Computed values

Sr2Cu5Zn4 in #69; r2SCAN meta-GGA; mean Bader charge (Sr): 1.36 e; mean Bader charge (Cu): -0.39 e; mean Bader charge (Zn): -0.19 e
SmCuCd in P-62m; r2SCAN meta-GGA; mean Bader charge (Sm): 1.42 e; mean Bader charge (Cu): -0.91 e; mean Bader charge (Cd): -0.51 e
Ti2TaSi2 in P4/mbm; r2SCAN meta-GGA; mean Bader charge (Ti): 1.25 e; mean Bader charge (Ta): 0.32 e; mean Bader charge (Si): -1.41 e
Ba3Fe2RuO9 in #186; r²SCAN+U; mean Bader charge (Ba): 1.61 e; mean Bader charge (Fe): 1.88 e; mean Bader charge (Ru): 2.15 e; mean Bader charge (O): -1.19 e
La5Co2Zn2 in #64; r2SCAN meta-GGA; mean Bader charge (La): 0.95 e; mean Bader charge (Co): -1.33 e; mean Bader charge (Zn): -1.05 e
LiSr2Si3 in Fddd; r2SCAN meta-GGA; mean Bader charge (Li): 0.83 e; mean Bader charge (Sr): 1.36 e; mean Bader charge (Si): -1.18 e
CsEuAt3 in Cmcm; r²SCAN+rVV10; mean Bader charge (Cs): 0.80 e; mean Bader charge (Eu): 1.43 e; mean Bader charge (At): -0.74 e
La2Pd2O5 in #84; r2SCAN meta-GGA; mean Bader charge (La): 2.12 e; mean Bader charge (Pd): 0.78 e; mean Bader charge (O): -1.16 e
Co2HfSi in Fm-3m; r2SCAN meta-GGA; mean Bader charge (Co): -0.56 e; mean Bader charge (Hf): 1.50 e; mean Bader charge (Si): -0.38 e
Y3CuSiS7 in #173; r2SCAN meta-GGA; mean Bader charge (Y): 2.04 e; mean Bader charge (Cu): 0.38 e; mean Bader charge (Si): 2.71 e; mean Bader charge (S): -1.32 e
Ni7GeSi2 in #139; r2SCAN meta-GGA; mean Bader charge (Ni): -0.20 e; mean Bader charge (Ge): 0.15 e; mean Bader charge (Si): 0.62 e
CaFe2O2(AsO4)2 in #12; r²SCAN+U; mean Bader charge (Ca): 1.69 e; mean Bader charge (Fe): 2.00 e; mean Bader charge (As): 2.82 e; mean Bader charge (O): -1.13 e
Mg2Ni3Sn3 in #193; r2SCAN meta-GGA; mean Bader charge (Mg): 1.58 e; mean Bader charge (Ni): -0.98 e; mean Bader charge (Sn): -0.07 e
Cu2Au3 in I4/mmm; r2SCAN meta-GGA; mean Bader charge (Cu): 0.38 e; mean Bader charge (Au): -0.25 e
CaTi2IrO8 in #65; r2SCAN meta-GGA; mean Bader charge (Ca): 1.60 e; mean Bader charge (Ti): 2.34 e; mean Bader charge (Ir): 2.32 e; mean Bader charge (O): -1.07 e
In2Sn2Bi in #139; r²SCAN+rVV10; mean Bader charge (In): 0.16 e; mean Bader charge (Sn): -0.06 e; mean Bader charge (Bi): -0.19 e